| Compound | Symmetry | Functional | Result |
|---|---|---|---|
| TlAc(SeO₃)₂ | R-3 | r2SCAN | electron mass (in the ab plane) 0.90 m_e; electron mass (along c) 1.8 m_e |
| Ta₂O₃(SeO₃)₂ | P2₁/c | r2SCAN | shear modulus 36.6 GPa; Young's modulus 92.4 GPa; Poisson ratio 0.26; density 5.85 g/cm³; hydrostatic bulk modulus 65.0 GPa; universal anisotropy index 0.44 |